Simulation summary

| compound | symmetry | method | result |
|---|---|---|---|
| orthorhombic V₂NbSi | Ama2, No. 40 | r2SCAN | unit cell volume 226.1 Å³; number of formula units Z 4 |
| tetragonal Cu₂V₃ | I4/mmm, No. 139 | PET-MAD-S 1.6 (machine-learned potential) | unit cell volume 125.4 Å³; number of formula units Z 2 |
| Ga2PN | P-4m2 | LDA | unit cell volume 61.52 Å³; number of atoms in the cell 4 |
| Li2Mg2SbP | P4mm | HSE06 | unit cell volume 128.1 Å³; number of formula units Z 1 |